InBi [R-3m] | LDA | unit cell volume (hexagonal axes): 169.5 Å³ | number of formula units Z: 3